First-principles data

Ti15Si9C [P63mc, No. 186]
functional: PBEsol
electron–phonon mass-enhancement parameter λ: 0.36
Σλ_ν/λ for the three lowest phonon branches (ν = 1–3): 7 %
critical temperature for superconductivity: 0.17 K
superconducting Tc from anisotropic theory: 0.24 K
Tc (McMillan): 0.20 K
Tc^AD: 0.20 K

B11 ZrAg [P4/nmm]
functional: r2SCAN
electron–phonon mass-enhancement parameter λ: 0.28
Σλ_ν/λ for the three lowest phonon branches (ν = 1–3): 35 %
critical temperature for superconductivity: 0.00 K
superconducting Tc from anisotropic theory: 0.00 K
electronic heat capacity coefficient renormalised by electron-phonon coupling: 3.3 mJ/(K² mol of formula units)
total density of states at EF (spin up + spin down): 0.55 per eV per atom

LaPdAg2 [Cmcm]
functional: r2SCAN
electron–phonon mass-enhancement parameter λ: 0.29
Σλ_ν/λ for the three lowest phonon branches (ν = 1–3): 32 %
critical temperature for superconductivity: 0.00 K
superconducting Tc from anisotropic theory: 0.00 K
electronic heat capacity coefficient renormalised by electron-phonon coupling: 4.7 mJ/(K² mol of formula units)
total density of states at EF (spin up + spin down): 0.39 per eV per atom

Pr4C2Cl5 [Immm, No. 71]
functional: r2SCAN
electron–phonon mass-enhancement parameter λ: 0.42
Σλ_ν/λ for the three lowest phonon branches (ν = 1–3): 38 %
SC transition temperature with 4f magnetism ignored: 0.25 K
anisotropic superconducting Tc neglecting 4f magnetic moments: 0.40 K
critical temperature Tc from McMillan's formula with 4f magnetism ignored: 0.30 K
superconducting transition temperature from the Allen–Dynes equation without 4f moments: 0.30 K

Y2AgAu3Al4 [P-4m2]
functional: r2SCAN
electron–phonon mass-enhancement parameter λ: 0.40
Σλ_ν/λ for the three lowest phonon branches (ν = 1–3): 20 %
critical temperature for superconductivity: 0.23 K
superconducting Tc from anisotropic theory: 0.26 K
Tc (McMillan): 0.28 K
Tc^AD: 0.29 K

B2 OsZr
functional: r2SCAN
electron–phonon mass-enhancement parameter λ: 0.11
Σλ_ν/λ for the three lowest phonon branches (ν = 1–3): 40 %
critical temperature for superconductivity: 0.00 K
superconducting Tc from anisotropic theory: 0.00 K
electronic heat capacity coefficient renormalised by electron-phonon coupling: 0.95 mJ/(K² mol of formula units)
total density of states at EF (spin up + spin down): 0.18 per eV per atom
lab value: superconducting temperature 1.5 K

Sc3S4 [C2/m, No. 12]
functional: r2SCAN
electron–phonon mass-enhancement parameter λ: 0.27
Σλ_ν/λ for the three lowest phonon branches (ν = 1–3): 13 %
critical temperature for superconductivity: 0.00 K
superconducting Tc from anisotropic theory: 0.16 K
electronic heat capacity coefficient renormalised by electron-phonon coupling: 6.4 mJ/(K² mol of formula units)
total density of states at EF (spin up + spin down): 0.31 per eV per atom

InPdEr [P-62m, No. 189]
functional: r2SCAN
electron–phonon mass-enhancement parameter λ: 0.69
Σλ_ν/λ for the three lowest phonon branches (ν = 1–3): 28 %
SC transition temperature with 4f magnetism ignored: 2.6 K
anisotropic superconducting Tc neglecting 4f magnetic moments: 3.0 K
critical temperature Tc from McMillan's formula with 4f magnetism ignored: 2.8 K
superconducting transition temperature from the Allen–Dynes equation without 4f moments: 2.9 K